With DFT (r2SCAN), we obtain for NbNiIr2 in P4/mmm a real relative permittivity (n² − k²) at 633 nm of 16 and an ε″(633 nm) of 47.
With r2SCAN with HSE06 band edges, we obtain for a fluorine substitutional on oxygen (FO) in Ga2Al2As2O9 in Pbam (2c site at fractional coordinates (0, 0.5, 0), growth optimized for forming this defect) a formation energy at the VBM for charge state +1 of -1.65 eV, a formation energy at the VBM for charge state 0 of 2.38 eV and a formation energy at the VBM for charge state -1 of 5.86 eV.
With PBEsol+DMFT, we obtain for CaFeSb2O6 in R3 a maximum long-time d-shell magnetic moment in the paramagnetic phase of 3.846 μ_B and a largest instantaneous d-electron local moment of 3.869 μ_B.
With hybrid DFT (HSE06), we obtain for hydrogen at an interstitial site (H_{i}) in K3VO3S in P21/m a (0/+) thermodynamic transition level above the valence band edge of 2.30 eV and a (0/+) thermodynamic transition level below the conduction band edge of 2.04 eV.
With r2SCAN + SOC, we obtain for C12H28N12O2 in P-1 a valence-band spin-splitting energy of 0.00 meV, a linear spin-splitting coefficient for holes of 0.00 eV Å, a spin splitting of the conduction band of 0.00 meV and a spin-splitting strength α in the conduction band of 0.00 eV Å.
With hybrid DFT (HSE06), we obtain for an aluminum substitutional on tungsten (AlW) in 2H-WSe2 (remark: further charges may be stable) a no-phonon line energy for electron trapping by the defect in charge state 0 of 0.96 eV, a reorganisation energy λ for electron capture by a centre of charge 0 of 0.06 eV, an emission peak energy for radiative electron capture in charge state 0 of 0.89 eV and a full width at half maximum of the emission band at room temperature for electron capture at charge 0 of 0.13 eV.
Calculations on a ZnS1−xSex (x = 0.9375)/germanium heterostructure grown on GaAs(110) with HSE06 + SOC (remark: this method failed a lab check: barrier for electrons) yield a conduction band discontinuity ΔEc (positive if higher in the second layer) of -0.038 eV.
With r2SCAN+rVV10, we obtain for InAlSnO5 in Pnnm a ΔEf of -2.26 eV/atom.
With r2SCAN+rVV10, we obtain for Cs2ZnS2 in Ibam a mean atoms-in-molecules (AIM) charge on Cs of 0.78 e, a mean atoms-in-molecules (AIM) charge on Zn of 0.88 e and a mean atoms-in-molecules (AIM) charge on S of -1.22 e.
Calculations on NbZn2Al in P4/mmm with DFT (r2SCAN) yield a magnetic moment of 0.00 μB/atom.
Calculations on W2Al in P-3m1 with DFT (r2SCAN) yield a reflectivity at 450 nm of 50 %, a reflectivity at 550 nm of 49 %, a reflectivity at 633 nm of 45 % and a reflectivity at 650 nm of 44 %.
With r2SCAN + SOC, we obtain for YMgInTe3 in Cmcm an Eg (r2SCAN+SOC) of 1.26 eV.
Calculations on Zr2Ir2Sn in P4/mbm with DFT (r2SCAN) yield a lightness (L*) of 77, a CIELAB a* of 0.00, a b* (CIELAB color) of 2 and a C* value in CIELAB color space of 2.
Calculations on Ta3VW in C2/m with DFT (r2SCAN) yield a DOS at EF with SOC of 0.82 per eV per atom and a spin-orbit-corrected cohesive energy E_coh of 7.00 eV/atom.
Calculations on a solid solution of sodium in ruthenium at a temperature of 800 K with DFT (r2SCAN) yield a free energy of solute segregation to grain boundaries of -0.980 eV, a minimum segregation energy of -1.209 eV and a change in crystal volume due to one solute atom of 3.106 Å³.
With DFT (r2SCAN), we obtain for GdB12H12 in Cc a m(Gd) of 6.77 μ_B.
With DFT (r2SCAN), we obtain for Na3NpV2Se6 in C2/m a m(Np) of 3.24 μ_B and a m(V) of 2.18 μ_B.
With r2SCAN+rVV10 with HSE06 band edges, we obtain for magnesium antimonate (001) (P42/mnm) deposited on barium trisulfide (001) (P-421m), fit 2 a valence band discontinuity ΔEv (positive if higher in the film) of -2.16 eV and a conduction band discontinuity ΔEc (positive if higher in the film) of -1.34 eV.
Calculations on Y7IrBr12 in R-3 with r2SCAN+rVV10 yield a calculated Eg (direct) of 0.28 eV and a calculated Eg (with SOC) of 0.17 eV.
With DFT (r2SCAN), we obtain for LaRhPd in Imma a modulus of elasticity in shear of 34.8 GPa, a tensile modulus of 96.0 GPa, a Poisson ratio (ν) of 0.38, a ρ_calc of 10 g/cm³, a bulk modulus of 131 GPa and an AU of 0.82.
With DFT (r2SCAN), we obtain for CaGa8 in I4/mmm a 3d-projected local density of states at the Fermi level per eV per calcium atom of 0.24, a 4s-projected local density of states at the Fermi level per eV per gallium atom of 0.096 and a 4p-projected local density of states at the Fermi level per eV per gallium atom of 0.25.
Calculations on Zr4GeAs in P4/mcc with DFT (r2SCAN) yield a 4d-projected local density of states at the Fermi level per eV per zirconium atom of 0.41, a 4s-projected local density of states at the Fermi level per eV per germanium atom of 0.006, a 4p-projected local density of states at the Fermi level per eV per germanium atom of 0.073, a 4s-projected local density of states at the Fermi level per eV per arsenic atom of 0.008 and a 4p-projected local density of states at the Fermi level per eV per arsenic atom of 0.090.
Calculations on wurtzite CdSe in P63mc (biaxial ε∥ = -1%, (10-10) plane) with DFT (r2SCAN) yield a lowest ω_opt(Γ) (< 0 if imaginary) of 32.57 cm^-1.
With DFT (r2SCAN), we obtain for Ir5PdAl6 in Cmmm a ΔEf of -0.99 eV/atom.